Computed values

According to DFT (r2SCAN), SrLa4Al5 (P4/mmm) has an E_hull of 127 meV atom⁻¹, an E_coh per atom of 3.86 eV/atom, a DOS at E_F of 0.47 per eV per atom, an unenhanced Sommerfeld coefficient γ of 11.1 mJ/(mol K²) and a ρ of 4.56 g/cc.
According to PBEsol+DMFT, YLuFe2CGe2 (Cm) has a Sommerfeld coefficient γ of 10.192 mJ/(mol K²).
At the DFT (r2SCAN) level, Sr3Zn3In2 (Cmcm) shows an E_hull of 40 meV atom⁻¹, an E_coh per atom of 2.19 eV/atom, a DOS at E_F of 0.55 per eV per atom, an unenhanced Sommerfeld coefficient γ of 10.48 mJ/(mol K²) and a ρ of 5.13 g/cc.
According to DFT (r2SCAN), Ca6SbO8 (Fm-3m) has an E_hull of 83 meV atom⁻¹, an E_coh per atom of 5.36 eV/atom, a DOS at E_F of 0.16 per eV per atom, an unenhanced Sommerfeld coefficient γ of 5.9 mJ/(mol K²), a ρ of 3.71 g/cc and a ΔH_f (incl. SOC) of -2.841 eV/atom.
As measured, Ag3Al (P4332) has a heat capacity of 101 J/(mol K) (298 K). According to r²SCAN, harmonic, at constant volume, Ag3Al (P63/mmc) has a harmonic phonon specific heat C_ph at 298 K using the r2SCAN functional of 96.4 J/(mol K).
At the DFT (r2SCAN) level, Hf3RuIr2 (Cmmm) shows an E_hull of 80 meV atom⁻¹, an E_coh per atom of 7.52 eV/atom, a DOS at E_F of 0.58 per eV per atom, an unenhanced Sommerfeld coefficient γ of 8.22 mJ/(mol K²), a ρ of 16.4 g/cc and a ΔH_f (incl. SOC) of -0.915 eV/atom.
According to DFT (r2SCAN), Na2HgIn3 (Pmm2) has an E_hull of 11 meV atom⁻¹, an E_coh per atom of 1.87 eV/atom, a DOS at E_F of 0.32 per eV per atom, an unenhanced Sommerfeld coefficient γ of 4.56 mJ/(mol K²), a ρ of 6.43 g/cc and a ΔH_f (incl. SOC) of -0.255 eV/atom.
According to r²SCAN+rVV10, Y2ScTe (Amm2) has an E_hull of 87 meV atom⁻¹, an E_coh per atom of 4.57 eV/atom, a DOS at E_F of 0.41 per eV per atom, an unenhanced Sommerfeld coefficient γ of 3.92 mJ/(mol K²), a ρ of 5.32 g/cc and a ΔH_f (incl. SOC) of -0.712 eV/atom.
At the DFT (r2SCAN) level, Ca12Ni6In (Im-3) shows an E_hull of 78 meV atom⁻¹, an E_coh per atom of 3.00 eV/atom, a DOS at E_F of 0.49 per eV per atom, an unenhanced Sommerfeld coefficient γ of 21.7 mJ/(mol K²) and a ρ of 3.07 g/cc.
According to r²SCAN+rVV10, Ba2AuN (R-3m) has a molar heat capacity at constant volume at 50 K of 53.6 J/(mol K), a molar heat capacity at constant volume at 100 K of 77.2 J/(mol K), a molar heat capacity at constant volume at 200 K of 92.0 J/(mol K), a molar heat capacity at constant volume at 298 K of 96.0 J/(mol K), a molar heat capacity at constant volume at 600 K of 98.8 J/(mol K) and a molar heat capacity at constant volume at 1000 K of 99.6 J/(mol K).
At the DFT (r2SCAN) level, AgZn2AlSe4 (I-42m) shows a molar heat capacity at constant volume at 50 K of 70.4 J/(mol K), a molar heat capacity at constant volume at 100 K of 130.4 J/(mol K), a molar heat capacity at constant volume at 200 K of 174.4 J/(mol K), a molar heat capacity at constant volume at 298 K of 187.2 J/(mol K), a molar heat capacity at constant volume at 600 K of 196.0 J/(mol K) and a molar heat capacity at constant volume at 1000 K of 198.4 J/(mol K).
At the PBEsol+DMFT level, dimolybdenum nitride (Mo2N) (R-3m) (at 8 GPa) shows a Sommerfeld coefficient γ of 4.686 mJ/(mol K²).